Calculated properties

## tetragonal HgBeTe2 (I-42d, #122), Be monovacancy (V(Be))
r2SCAN+rVV10 with HSE06 band edges results
remark: further charges may be stable
transition level above valence band (+2/0): 0.08 eV
transition level below conduction band (+2/0): 1.83 eV
transition level above valence band (0/-1): 0.20 eV
transition level below conduction band (0/-1): 1.71 eV
transition level above valence band (-1/-2): 0.33 eV
transition level below conduction band (-1/-2): 1.58 eV

## rhombohedral Sc8ZrN6 (R-3, #148)
DFT (r2SCAN) results
plasma energy in r2SCAN: 3.22 eV
resistivity at 300 K of a square wire 8 nm wide in r2SCAN: 31.7 μΩ cm
phonon-limited resistivity at 77 K by Ziman's formula in r2SCAN: 1.19 μΩ cm
Drude lifetime of the electrons at 300 K: 19.5 fs
rise of the phonon-limited resistivity with temperature at 300 K in r2SCAN: 0.473 % per K
ratio of the highest to the lowest resistivity by direction in r2SCAN: 5.85

## cubic barium yttrium oxide (BaY2O4) (Fd-3m, #227)
M06-2X results
calculated widest gap near the Fermi level: 7.173 eV
calculated gap between filled and empty levels: 7.173 eV

## Pm-3m FeNi3(111) on Pmmn TaNi3(001)
r2SCAN+rVV10 results
work of separation: 4.78 J/m²
shortest distance across: 2.36 Å
contact potential: 0.203 eV

## tetragonal ordered NaIn0.5Al0.5Te2 (I-4, #82)
r2SCAN+rVV10 shifted to the HSE06 gap results
calculated onset above band gap: 0.16 eV
onset of direct absorption at 10 per μm: 3.10 eV
direct absorption at 589 nm: 0.00 per μm
efficiency of an ideal solar cell 0.5 μm thick by direct absorption: 8.9 %

## orthorhombic Sc3AlSi2 (Immm, #71)
DFT (r2SCAN) results
states at the Fermi level: 0.56 per eV per atom

## monoclinic TaPdNiTe3 (P2_1/m, #11), 2D sheet, 1 layer
r2SCAN+D3(BJ) results
cleavage energy: 0.4 J/m2

## tetragonal PbGe7 (I-42m, #121)
DFT (LDA) results
density of states within about 0.2 eV of the Fermi level: 0.026 states/eV per atom
shear modulus (Hill average): 45.62 GPa
Young's modulus (Hill average): 110.7 GPa
elastic constant C11: 109.7 GPa
elastic constant C12: 41.47 GPa
elastic constant C13: 41.81 GPa